Ba3P2O2Te6 [#164] | PBEsol | formation energy: -1.2 eV per atom
CoCu7 [Fm-3m] | rVV10 (remark: not the ground state) | formation energy: 0.1 eV per atom
Ir2AgF11 [#140] | r2SCAN | formation energy: -1.6 eV per atom
TcZr8 [#12] | r2SCAN | formation energy: -0.1 eV per atom
Ni2MgGe [#63] | r2SCAN | formation energy: -0.3 eV per atom
Au3Na2CsSb2 [#166] | r2SCAN+rVV10 | formation energy: -0.4 eV per atom
PaCoO4 [#125] | r2SCAN+U | formation energy: -2.7 eV per atom
CuBSeS [#24] | r2SCAN | formation energy: -0.3 eV per atom
NaYZn2Ga2 [P-3m1] | SevenNet-l3i5 (machine-learned potential) | formation energy: -0.3 eV per atom
CoCrTi [#74] | r2SCAN | formation energy: -0.1 eV per atom
B2 CoGa [Pm-3m] | RPA@PBEsol (remark: doubtful: it includes the strain energy of another functional's geometry) | formation energy: -0.2 eV per atom; vs experimental value: formation enthalpy -71 kJ/mol (B2)
SnInNi2 [#59] | r2SCAN | formation energy: -0.1 eV per atom
HgAg4 [#71] | BEEF-vdW | formation energy: 0.1 eV per atom
TiMnCs2Te4 [#70] | r2SCAN+rVV10 | formation energy: -1.0 eV per atom
AlInCu2S4 [#121] | r2SCAN+D3(BJ)-ATM | formation energy: -0.9 eV per atom
MgZn3W4Se16 [C2] | PBEsol | formation energy: -0.2 eV per atom